First-principles data

* orthorhombic SnLa₄SbO (No. 63): r²SCAN+rVV10 (remark: metallic, and in good metals electrons carry most of the heat) bulk over shear modulus 1.90, longitudinal sound speed 3.98 km/s, transverse sound speed 2.21 km/s, mean sound speed 2.46 km/s, Debye temperature 238 K, minimum lattice thermal conductivity 0.49 W/(m K)
* RhAsP (P21/c): r²SCAN bulk over shear modulus 1.55, longitudinal sound speed 6.54 km/s, transverse sound speed 3.85 km/s, mean sound speed 4.27 km/s, Debye temperature 501 K, minimum lattice thermal conductivity 1.2 W/(m K)
* apatite-type Os₃Ba₅O₁₅Cl: r²SCAN bulk over shear modulus 2.30, longitudinal sound speed 3.76 km/s, transverse sound speed 1.97 km/s, mean sound speed 2.20 km/s, Debye temperature 255 K, minimum lattice thermal conductivity 0.65 W/(m K)
* monoclinic Cu₂Ba₄O₇ (No. 14): r²SCAN bulk over shear modulus 2.10, longitudinal sound speed 4.83 km/s, transverse sound speed 2.60 km/s, mean sound speed 2.91 km/s, Debye temperature 343 K, minimum lattice thermal conductivity 0.88 W/(m K)
* tetragonal Fe₃Tb₂Si₅ (No. 128): r²SCAN (remark: metallic, and in good metals electrons carry most of the heat) bulk over shear modulus 1.31, longitudinal sound speed 6.32 km/s, transverse sound speed 3.89 km/s, mean sound speed 4.29 km/s, Debye temperature 522 K, minimum lattice thermal conductivity 1.3 W/(m K)
* orthorhombic MgB₄O₇ (No. 63): r²SCAN bulk over shear modulus 1.61, longitudinal sound speed 11.1 km/s, transverse sound speed 6.47 km/s, mean sound speed 7.17 km/s, Debye temperature 1089 K, minimum lattice thermal conductivity 3.5 W/(m K)
* La5Al5Sn (P-6m2): r²SCAN (remark: metallic, and in good metals electrons carry most of the heat) bulk over shear modulus 1.78, longitudinal sound speed 4.33 km/s, transverse sound speed 2.45 km/s, mean sound speed 2.73 km/s, Debye temperature 272 K, minimum lattice thermal conductivity 0.58 W/(m K)
* orthorhombic Ru₆NiV₅ (No. 71): r²SCAN (remark: metallic, and in good metals electrons carry most of the heat) bulk over shear modulus 2.82, longitudinal sound speed 6.21 km/s, transverse sound speed 3.04 km/s, mean sound speed 3.42 km/s, Debye temperature 431 K, minimum lattice thermal conductivity 1.2 W/(m K)
* ScNiRuSn (F-43m): r²SCAN (remark: metallic, and in good metals electrons carry most of the heat) bulk over shear modulus 2.20, longitudinal sound speed 5.43 km/s, transverse sound speed 2.88 km/s, mean sound speed 3.22 km/s, Debye temperature 382 K, minimum lattice thermal conductivity 0.99 W/(m K)
* tetragonal Pd₄CaBa₂Ge₃ (No. 115): r²SCAN (remark: metallic, and in good metals electrons carry most of the heat) bulk over shear modulus 3.04, longitudinal sound speed 3.78 km/s, transverse sound speed 1.81 km/s, mean sound speed 2.04 km/s, Debye temperature 216 K, minimum lattice thermal conductivity 0.52 W/(m K)
* tetragonal Ag₂Pd₉Y (No. 123): r²SCAN (remark: metallic, and in good metals electrons carry most of the heat) bulk over shear modulus 3.26, longitudinal sound speed 4.42 km/s, transverse sound speed 2.06 km/s, mean sound speed 2.32 km/s, Debye temperature 274 K, minimum lattice thermal conductivity 0.75 W/(m K)
* tetragonal PdCrZr₂ (No. 123): r²SCAN (remark: metallic, and in good metals electrons carry most of the heat) bulk over shear modulus 2.51, longitudinal sound speed 4.76 km/s, transverse sound speed 2.43 km/s, mean sound speed 2.72 km/s, Debye temperature 308 K, minimum lattice thermal conductivity 0.77 W/(m K)
* tetragonal Zn₂Sc₅Te (No. 140): r²SCAN (remark: metallic, and in good metals electrons carry most of the heat) bulk over shear modulus 1.62, longitudinal sound speed 5.26 km/s, transverse sound speed 3.06 km/s, mean sound speed 3.40 km/s, Debye temperature 365 K, minimum lattice thermal conductivity 0.83 W/(m K)
* MnPdAuIn (F-43m): r²SCAN (remark: metallic, and in good metals electrons carry most of the heat) bulk over shear modulus 4.98, longitudinal sound speed 3.74 km/s, transverse sound speed 1.49 km/s, mean sound speed 1.69 km/s, Debye temperature 195 K, minimum lattice thermal conductivity 0.56 W/(m K)
* tetragonal TiAg₂CaS₄ (No. 121): r²SCAN bulk over shear modulus 6.01, longitudinal sound speed 4.15 km/s, transverse sound speed 1.53 km/s, mean sound speed 1.74 km/s, Debye temperature 179 K, minimum lattice thermal conductivity 0.48 W/(m K)
* trigonal Zn₂MgSb₂ (No. 164): r²SCAN (remark: metallic, and in good metals electrons carry most of the heat) bulk over shear modulus 2.97, longitudinal sound speed 3.69 km/s, transverse sound speed 1.78 km/s, mean sound speed 2.00 km/s, Debye temperature 208 K, minimum lattice thermal conductivity 0.49 W/(m K)
* tetragonal Mg₂LaGe₂ (No. 139): r²SCAN (remark: metallic, and in good metals electrons carry most of the heat) bulk over shear modulus 1.64, longitudinal sound speed 4.86 km/s, transverse sound speed 2.82 km/s, mean sound speed 3.13 km/s, Debye temperature 330 K, minimum lattice thermal conductivity 0.73 W/(m K)
* C24H22Cl2N4O6 (P-1): r²SCAN+rVV10 bulk over shear modulus 3.39, longitudinal sound speed 3.85 km/s, transverse sound speed 1.77 km/s, mean sound speed 1.99 km/s, Debye temperature 281 K, minimum lattice thermal conductivity 0.92 W/(m K)
* cubic Al₄CaSr (No. 216): r²SCAN (remark: metallic, and in good metals electrons carry most of the heat) bulk over shear modulus 1.33, longitudinal sound speed 6.18 km/s, transverse sound speed 3.79 km/s, mean sound speed 4.18 km/s, Debye temperature 442 K, minimum lattice thermal conductivity 0.96 W/(m K)
* rhombohedral GeSb₂Se₄ (No. 160): r²SCAN+rVV10 bulk over shear modulus 1.58, longitudinal sound speed 3.42 km/s, transverse sound speed 2.00 km/s, mean sound speed 2.22 km/s, Debye temperature 223 K, minimum lattice thermal conductivity 0.47 W/(m K)
* Sr3Ni2Zn2P4 (P-3m1): r²SCAN (remark: metallic, and in good metals electrons carry most of the heat) bulk over shear modulus 1.67, longitudinal sound speed 5.41 km/s, transverse sound speed 3.12 km/s, mean sound speed 3.47 km/s, Debye temperature 380 K, minimum lattice thermal conductivity 0.88 W/(m K)
* monoclinic FeP₃O₁₁ (No. 15): r²SCAN+U bulk over shear modulus 0.81, longitudinal sound speed 3.98 km/s, transverse sound speed 2.72 km/s, mean sound speed 2.96 km/s, Debye temperature 372 K, minimum lattice thermal conductivity 0.93 W/(m K)
* monoclinic FeSi₂O₆ (No. 15): r²SCAN+U+rVV10 bulk over shear modulus 1.38, longitudinal sound speed 5.46 km/s, transverse sound speed 3.31 km/s, mean sound speed 3.66 km/s, Debye temperature 478 K, minimum lattice thermal conductivity 1.3 W/(m K)
* orthorhombic PtRh₄Cr (No. 47): r²SCAN (remark: metallic, and in good metals electrons carry most of the heat) bulk over shear modulus 1.82, longitudinal sound speed 5.72 km/s, transverse sound speed 3.22 km/s, mean sound speed 3.58 km/s, Debye temperature 444 K, minimum lattice thermal conductivity 1.2 W/(m K)
* tetragonal Pt₄PdRh₄ (No. 139): r²SCAN (remark: metallic, and in good metals electrons carry most of the heat) bulk over shear modulus 2.30, longitudinal sound speed 4.74 km/s, transverse sound speed 2.49 km/s, mean sound speed 2.78 km/s, Debye temperature 338 K, minimum lattice thermal conductivity 0.90 W/(m K)
* Cs2Sc2ZrS6 (C2/m): r²SCAN+rVV10 bulk over shear modulus 1.74, longitudinal sound speed 4.68 km/s, transverse sound speed 2.67 km/s, mean sound speed 2.97 km/s, Debye temperature 294 K, minimum lattice thermal conductivity 0.62 W/(m K)
* monoclinic NbYbO₄ (No. 15): r²SCAN bulk over shear modulus 2.42, longitudinal sound speed 5.64 km/s, transverse sound speed 2.91 km/s, mean sound speed 3.26 km/s, Debye temperature 425 K, minimum lattice thermal conductivity 1.2 W/(m K)
* TiTa3(PO4)6 (P1): r²SCAN+U bulk over shear modulus 2.01, longitudinal sound speed 5.53 km/s, transverse sound speed 3.02 km/s, mean sound speed 3.37 km/s, Debye temperature 414 K, minimum lattice thermal conductivity 1.1 W/(m K)
* tetragonal FeMnSrAs₂ (No. 119): r²SCAN bulk over shear modulus 2.07, longitudinal sound speed 4.09 km/s, transverse sound speed 2.21 km/s, mean sound speed 2.47 km/s, Debye temperature 268 K, minimum lattice thermal conductivity 0.63 W/(m K)
* tetragonal Ga₂PdBaGe (No. 107): r²SCAN (remark: metallic, and in good metals electrons carry most of the heat) bulk over shear modulus 2.24, longitudinal sound speed 3.95 km/s, transverse sound speed 2.09 km/s, mean sound speed 2.34 km/s, Debye temperature 249 K, minimum lattice thermal conductivity 0.58 W/(m K)
* α-CsSO₂F: r²SCAN bulk over shear modulus 2.60, longitudinal sound speed 2.67 km/s, transverse sound speed 1.35 km/s, mean sound speed 1.51 km/s, Debye temperature 163 K, minimum lattice thermal conductivity 0.39 W/(m K)
* tetragonal AgScSb₂ (No. 129): r²SCAN (remark: metallic, and in good metals electrons carry most of the heat) bulk over shear modulus 2.72, longitudinal sound speed 3.85 km/s, transverse sound speed 1.91 km/s, mean sound speed 2.15 km/s, Debye temperature 225 K, minimum lattice thermal conductivity 0.53 W/(m K)